Calculated properties

Calculations on TiTe in Pnma with DFT (r2SCAN) yield an electrons per atom (filled shells, Ti 3d) of 3.0, a band centre from the Fermi level (filled shells, Ti 3d) of -1.56 eV, an electrons per atom (filled shells, Te 5s) of 1.7, a band centre from the Fermi level (filled shells, Te 5s) of -12.26 eV, an electrons per atom (filled shells, Te 5p) of 4.5 and a band centre from the Fermi level (filled shells, Te 5p) of -4.00 eV.
Calculations on Y8BiSb5 in I-4 with r2SCAN+rVV10 yield an electrons per atom (filled shells, Sb 5s) of 1.5, a band centre from the Fermi level (filled shells, Sb 5s) of -9.94 eV, an electrons per atom (filled shells, Sb 5p) of 3.8 and a band centre from the Fermi level (filled shells, Sb 5p) of -3.16 eV.